Q: What does DFT (PBEsol) give for cubic Hg₃Ni (Pm3̄m, #221)?
A: The volume of the unit cell is 72.73 Å³, the number of formula units Z is 1 and the volume per atom is 18.18 Å³.

Task: estimate the RPBE result for GaAlN2 (P3m1).
Answer: conventional cell volume 46.61 Å³ and number of formula units Z 1

Q: What does r2SCAN meta-GGA give for monoclinic AlScBa₂O₅ (Cm, #8)?
A: The unit cell volume is 841.3 Å³ and the number of atoms in the cell is 54.

Q: What does PET-OMat-S (machine-learned potential) give for monoclinic NiMnPdCo (C2/m, #12)?
A: The volume of the unit cell (Z = 4) is 203.3 Å³.

Q: What does DFT-LDA give for B2 PtSc (Pm3̄m, #221)?
A: The unit cell volume (2 atoms) is 33.66 Å³ and the volume per atom is 16.83 Å³.

Q: What does N12 give for orthorhombic AgCaAsO₄ (Cmcm, #63)?
A: The conventional cell volume (Z = 4) is 383.7 Å³.

Q: What does DFT (PBEsol) give for hexagonal AlGaNb₆ (P6̄m2, #187)?
A: The unit cell volume is 135.7 Å³ and the number of formula units Z is 1.

Task: estimate the HSE06 hybrid DFT result for rhombohedral CuInC₂O₆ (R3̄, #148).
Answer: unit cell volume (hexagonal axes) 322.5 Å³ and number of atoms in the cell 30

Task: estimate the DFT (PBEsol) result for orthorhombic Cd₅Se₃Te₂ (Imm2, #44).
Answer: cell volume 609.7 Å³ and number of formula units Z 2

Task: estimate the DFT (PBE) result for orthorhombic MoCr₂O₉ (Cmmm, #65).
Answer: unit cell volume 330.4 Å³ and number of formula units Z 2

Task: estimate the r2SCAN+rVV10 result for monoclinic K₂SiTe₃ (P2₁/m, #11).
Answer: cell volume (Z = 2) 429.7 Å³

Q: What does DFT (PBEsol) give for L10 AuCu (P4/mmm)?
A: The cell volume V (2 atoms) is 28.43 Å³.